Computed values

## CuSrP (P6_3/mmc, #194)
PBE results
unit-cell volume: 127.0 Å³
number of atoms in the cell: 6

## MgScTa (I4mm)
LAK results
unit-cell volume (6 atoms): 129.0 Å³
volume per atom: 21.51 Å³